Simulation summary

| Compound | Symmetry | System | Theory | Remark | Result |
|---|---|---|---|---|---|
| MoRu2 | #12 | - | DFT (r2SCAN) | - | electric field gradient Vzz at Mo 1.59 ×10²¹ V/m²; molybdenum electric field gradient (EFG) asymmetry parameter 0.51; absolute value of the nuclear quadrupole coupling constant of molybdenum 0.846 MHz; position of the highest-frequency peak in the molybdenum NQR spectrum 0.243 MHz |
| ScNiRh2 | #123 | - | DFT (r2SCAN) | metallic, and in good metals electrons carry most of the heat | Wiedemann–Franz estimate of κe at T = 300 K 46 W m⁻¹ K⁻¹; K/μ 2.32; P-wave velocity VP 5.60 km/s; S-wave velocity VS 2.93 km/s; average sound speed v_avg 3.28 km/s; Debye temperature 404 K; lower limit of lattice thermal conductivity 1.1 W m⁻¹ K⁻¹ |
| LaMn4Sb12 | #204 | - | DFT (r2SCAN) | - | magnetic moment per atom 0.0 μB/atom |
| Cr2Os3Ir3 | #6 | - | DFT (r2SCAN) | - | calculated energy gap 0.0 eV |
| ErNi2Ge2 | I4/mmm | - | DFT (r2SCAN) | - | ε2 at 633 nm 9.9 |
| Li2CuBr4 | C2/m | - | r2SCAN+U | - | E_above_hull 21 meV/atom; calculated density 4.07 g/cc |
| YSi on top of GaSb (001) | - | - | r2SCAN with HSE06 band edges | this method failed a lab check: a barrier's change between two contacts on one III–V crystal; this method failed a lab check: a barrier's change between two nitrides or other such compounds on Si or Ge | Schottky barrier to the conduction band 0.219 eV; Schottky barrier to the valence band 0.318 eV |
| C6H18I6N2Pb | #14 | - | r2SCAN+rVV10 | - | rigidity modulus 5.4 GPa; modulus of elasticity 14.3 GPa; Poisson's coefficient ν 0.33; calculated density 3.46 g/cc; K 13.8 GPa; universal anisotropy factor AU 1.3 |
| Cu2Cd0.333Mg0.667SiSe4 | Pmn21 | random alloy | DFT (r2SCAN) | - | E_form -0.6 eV per atom |
| Sr6TeSe3S2 | #12 | - | r2SCAN+rVV10 | - | hole effective mass along the b axis 0.30 m0; hole eff. mass (2° from c) 0.91 m0; hole effective mass mh* at 2° from the (100) normal 2.5 m0 |
| IrSiS | #14 | - | DFT (r2SCAN) | - | highest polar LO phonon frequency 497 cm^-1 |
| CdI2-type TiCl2 | P-3m1 | - | revPBE+D3 | - | local spin moment on Ti 1.04 μ_B |
| SrPdAu4In | #119 | - | DFT (r2SCAN) | - | unscreened free-carrier plasma energy ħω_p 4.20 eV; minimum unscreened plasma energy over polarizations 3.61 eV; Q_LSP (−ε′/ε″) at 633 nm 0.53; fraction of incident sunlight absorbed by an opaque specimen 37 %; visible light transmittance of a 10 nm film 28 %; hyperbolic window width 0.00 eV |
| GdV2Al20 | #227 | - | DFT (r2SCAN) | - | Bader partial charge averaged over Gd sites 1.27 e; Bader partial charge averaged over V sites -0.40 e; Bader partial charge averaged over Al sites -0.02 e |
| Mg3Ni20P6 | #225 | - | DFT (r2SCAN) | - | Ni 3d orbital occupancy per atom 8.9; normalized first moment of the occupied Ni 3d projected density of states about EF -2.19 eV; P 3p orbital occupancy per atom 3.9; normalized first moment of the occupied P 3p projected density of states about EF -6.17 eV |
| ScTi2N3 | #71 | - | DFT (r2SCAN) | - | relative width of the superconducting gap distribution on the Fermi surface (r2SCAN functional) 54 %; clean-limit coherence length (r2SCAN) 133 nm; London magnetic penetration depth of the defect-free crystal from r2SCAN 40 nm; r2SCAN-calculated λ × mean-squared phonon energy 1068 meV²; α²F-weighted log-average phonon energy from r2SCAN 36.2 meV; Bc(0 K) 48 mT |
| Tl5Si2 | #164 | - | PET-MAD, harmonic, on a structure that the potential relaxed and DFT didn't | - | minimum optical mode frequency at Γ from a machine-learning force field (MLFF, imaginary modes negative) 1 cm^-1; highest Γ-point phonon frequency without LO-TO splitting (machine-learning potential) 538 cm^-1; phonon ω_min over cell-doubling q (ML potential, < 0 if imaginary) -17 cm^-1; most negative phonon frequency (MLIP, 0 if no imaginary modes) -17 cm^-1; upper limit of the phonon spectrum predicted by an ML potential 538 cm^-1 |
| Co3Cu2In | #12 | - | DFT-PBEsol | - | calculated density 9.417 g/cc; average distance from each atom to its closest neighbor 2.485 Å; lattice parameter a 8.354 Å; b lattice parameter 3.575 Å; lattice constant c 5.292 Å; lattice angle β of the conventional cell 110.9 ° |
| Li4ZnSe3 | #9 | - | DFT (r2SCAN) | - | m*h,∥c 0.50 m0; hole effective mass along the b axis 2.0 m0 |
| LaScO2S | P4mm | - | WC | - | average volume per atom 18 A^3/atom |
| Tl2MgSnS4 | #121 | 119Sn nuclear gamma resonance (NGR) spectrum | r2SCAN+rVV10 | - | Sn isomer shift relative to CaSnO3 or SnO2 1.31 mm/s; quadrupole splitting ΔEQ of Sn 0.41 mm/s; electric field gradient Vzz at Sn -4.92 ×10²¹ V/m²; tin electric field gradient (EFG) asymmetry parameter 0.00 |
| EuTc(PO4)2 | #12 | - | DFT (r2SCAN) | - | calculated energy gap 0.0 eV |
| Ta2WRu | #225 | - | DFT (r2SCAN) | - | E_form -0.3 eV per atom |
| RaAl2Br8 | #13 | - | r2SCAN+rVV10 | - | Bader partial charge averaged over Ra sites 1.63 e; Bader partial charge averaged over Al sites 2.36 e; Bader partial charge averaged over Br sites -0.79 e |
| Eu2Ni2SiC | #71 | - | DFT (r2SCAN) | - | calculated density 7.10 g/cc; energy above the convex hull of competing phases 28 meV/atom; atomization energy per atom 4.75 eV per atom; total density of states (TDOS) at EF 0.71 per eV per atom |
| CsNbB2O6 | Pmn21 | Ti on Nb's site | r2SCAN with HSE06 band edges | - | full width at half maximum of the emission band at 300 K for electron capture at charge 0 0.81 eV |
| LaPt7Sb2P2 | I4/mmm | 121Sb Mössbauer spectrum | DFT (r2SCAN) | - | Sb isomer shift δ (vs. InSb) -1.51 mm/s; antimony nuclear quadrupole coupling e²Qq 7.87 mm/s; electric field gradient Vzz at Sb -18.0 ×10²¹ V/m²; antimony electric field gradient (EFG) asymmetry parameter 0.00 |
| Nb2TeO8 | #12 | - | r2SCAN shifted to the HSE06 gap | - | n∞ 1.99; optical dielectric constant 3.95; n(589 nm) 2.04; long-wavelength birefringence 0.135; birefringence Δn at 589 nm 0.149; Abbe number 29 |
| Cd2ZnS3 | #44 | conduction-band electrons | r2SCAN+SOC | - | S (600 K, doping 1e+18 cm⁻³) -359 μV/K; S (600 K, doping 1e+19 cm⁻³) -175 μV/K; S (600 K, doping 1e+20 cm⁻³) -55 μV/K |
| Co7P4 | #187 | - | DFT (r2SCAN) | - | average volume per atom 11 A^3/atom |
| Ti2CGe MAX phase | P63/mmc | neutral C vacancy, 32-atom cell, from the pure elements | DFT-PBEsol | doubtful | E_form 3.0 eV |
| a-Ge26Te66S8 | - | - | r2SCAN+rVV10 | a learned potential made the glass | mass density (ρ) 5.123 g/cc; modulus of elasticity 18.712 GPa; average number of nearest neighbors per atom 2.587; mean bond length 2.629 Å; formation energy E_f 0.031 eV per atom |